Computed values

r2SCAN run on Ga3Ni5Sn2 (Cmcm) finished: interband imaginary permittivity ε″ at 0.5 eV = 68, interband imaginary permittivity ε″ at 0.75 eV = 44, interband imaginary permittivity ε″ at 1 eV = 25, interband imaginary permittivity ε″ at 1.25 eV = 16, interband imaginary permittivity ε″ at 1.5 eV = 14, interband imaginary permittivity ε″ at 2 eV = 13